First-principles data

DFT (PBEsol) gives Sc₂InAl₂N₅ (I4mm) an average electron effective mass of 0.26 m_0.
DFT (r2SCAN) predicts that NiRh₇ (Fm3̄m) has a nickel 3d occupation number per atom of 8.6, a mean energy of the filled nickel 3d states measured from the Fermi level of -2.28 eV, a rhodium 4d occupation number per atom of 8.2 and a mean energy of the filled rhodium 4d states measured from the Fermi level of -3.06 eV.
r2SCAN0 gives ordered Al₀.₅Ga₀.₅S (Cm) (in the unit cell of AlGaSe₂) a calculated VBM–CBM gap of 3.33 eV.
r2SCAN+rVV10 predicts that BaAs2Te4 (R-3m) has an atomic volume of 31.7 Å³/atom.
hybrid DFT (HSE06) gives Mg3RhGa2 (Immm) (remark: doubtful: it relaxed to a cell whose proportions differ from the given one's by over 8%) a lowest optical-branch frequency at the BZ center (negative for an imaginary mode) of 72.76 cm-1.
r2SCAN+rVV10 and r2SCAN gives KBiP2Se6 (P21) an elastic stiffness constant C46 of 2.4 GPa.
r2SCAN+U gives LiUBrF4 (C2/m) a V_zz(Li) of 0.109 ×10²¹ V/m², a Li-site field-gradient asymmetry parameter of 0.50, an absolute value of the nuclear quadrupole coupling constant of lithium of 0.106 MHz, a max. NQR freq. (Li) of 0.055 MHz, a V_zz(Br) of 9.19 ×10²¹ V/m² and a Br-site field-gradient asymmetry parameter of 0.96.
r2SCAN+rVV10 gives SeICl (P1) an average electron effective mass of 0.68 m_0.